Simulation summary

Task: estimate the r2SCAN result for calcium dicarbide (I4/mmm).
Answer: ion-clamped dielectric constant 3.73, ionic dielectric constant ε_ion 5.58, refr. index 1.93, birefringence 0.252, sub-bandgap reflectance 0.101 and electronic polarisability 5.43 Å³ per formula unit
In experiments on it, the refractive index is 1.75 and the size of the birefringence is 0.05 (at 589 nm).

Task: estimate the r2SCAN result for Au1 Pd4 (Immm).
Answer: rigidity modulus 44 GPa

Q: What does r2SCAN give for the vacancy-chlorine pair (V_C–Cl_C) in 4H-carborundum (remark: Cl_C–v_C(0) has rearranged away from the named sites)?
A: The binding energy of the complex (Cl_C^× + V_C^× ⇌ (Cl_C-V_C)^×, > 0 is attractive) is 2.95 eV.

Q: What does HSE06 give for rock-salt ScN (Fm-3m) (+3% uniaxial strain along [111])?
A: The calculated energy gap is 0.86 eV.
When unstrained ScN (Fm-3m) is measured, the band gap is 0.9 eV.

Q: What does r2SCAN give for Ce1 Sb2 Y1 (R-3m)?
A: The density ρ is 6.13 g/cm³, the formation energy ΔEcp relative to the most competing phases is 2 meV/atom and the E_coh per atom is 4.70 eV/atom.

Task: estimate the r²SCAN+rVV10 result for Ba4O3 (R-3m).
Answer: unscreened plasma energy of the conduction electrons 2.41 eV, minimum principal-axis bare plasma energy ħω_p,min 1.63 eV, first (lowest) plasmon energy 1.96 eV, above-plasmon transparency window width 1.78 eV, αs (opaque sample) 64 % and visible transmittance T_vis at a film thickness of 10 nm 84 %

Task: estimate the r2SCAN result for EuCuTeF (P4/nmm).
Answer: magnetic polarization J 1.01 T

Task: estimate the PET-MAD-S 1.6+D3(BJ) (machine-learned potential) result for an isolated sheet of F1 Ga1 S1 (R3m) (4 layers).
Answer: cleavage energy 0.86 J m⁻²

Task: estimate the r²SCAN+rVV10 result for a-La0.73Hf0.27O1.492N0.095 (remark: a learned potential made the glass).
Answer: glass-limit thermal conductivity at 300 K from Cahill's formula 0.73 W m-1 K-1, κ_min (Cahill-Pohl, high-T limit) 0.79 W m-1 K-1, longitudinal sound velocity vl 4.49 km s⁻¹ and shear sound velocity 2.25 km s⁻¹

Q: What does r²SCAN+U give for F6 K2 Ni1 Pb1 (Pmmn)?
A: The abs(m_spin) on Ni (SOC) is 1.74 μ_B.

Task: estimate the r2SCAN result for C2 Sc1 Te2 Zr3 (P3m1).
Answer: Sc-site Vzz 1.04 ×10²¹ V/m², asymmetry parameter of the electric field gradient at Sc 0.00, magnitude of the Sc quadrupole coupling constant 5.51 MHz and highest Sc NQR frequency 1.18 MHz

Q: What does r²SCAN+rVV10 give for Y6Al2N (Fm-3m)?
A: The average volume per atom is 24.4 Å³ per atom.

Task: estimate the r2SCAN result for F5 Fr1 Pd1 (Imma).
Answer: b-axis hole mass mh,b 5.5 m0 and hole mass parallel to the c-axis 5.8 m0

Q: What does HSE06 give for Mg1 Si2 Sr1 Zn1 (I-4m2)?
A: The lowest Γ-point phonon frequency excluding acoustic modes (imaginary reported as negative) is 88.42 1/cm.

Q: What does r²SCAN+rVV10 give for ordered InI0.2Cl0.8 (C2/m)?
A: The average volume per atom is 30.5 Å³ per atom.

Task: estimate the r²SCAN+SOC result for indium orthoniobate (Cmcm).
Answer: SOC-induced valence-band spin splitting 0.00 meV, k-linear spin-splitting coefficient of the valence band 0.00 eV Å, conduction-electron spin splitting 0.00 meV and linear spin-splitting coefficient of the conduction band 0.00 eV Å

Q: What does AM05 give for Au1 Ta1 (P4/nmm)?
A: The ⟨vF⟩ is 5.084 10⁵ m/s.

Task: estimate the HSE12 result for CoFe3PdNi (Pm).
Answer: density of states within about 0.4 eV of the Fermi energy 0.310 states/eV per atom, spin polarization near EF -43.64 % and maximum site-projected spin moment 3.410 μ_B

Task: estimate the rev-vdW-DF2 result for ordered W0.5Mo0.5S2 (Amm2).
Answer: enthalpy of formation -0.93 eV/atom

Task: estimate the r2SCAN result for Al1 H1 O4 Sr3(101) surface (I4/mcm) (outermost layer a half layer of HO2, subsurface Sr, O, SrAl, O, Sr, HO2 and Sr).
Answer: E_surf 0.90 J m⁻²

Q: What does r2SCAN give for Cr1 O12 Sc6 (R-3)?
A: The rigidity modulus is 50 GPa and the E is 136 GPa.

Task: estimate the r²SCAN+rVV10 with HSE06 band edges result for lead at the bismuth position in Bi2 O4 Sr1 (C2/m) (site 4i at 0.42 0 0.73).
Answer: emission linewidth at 300 K for electron capture by the 0 charge state 0.50 eV

Task: estimate the HSE06 result for K2ZnSiO4 (Pca21).
Answer: calculated energy gap 5.47 eV

Q: What does HSE06 give for Ce1 K1 Nb1 O5 (C2/c)?
A: The calculated energy gap is 3.99 eV.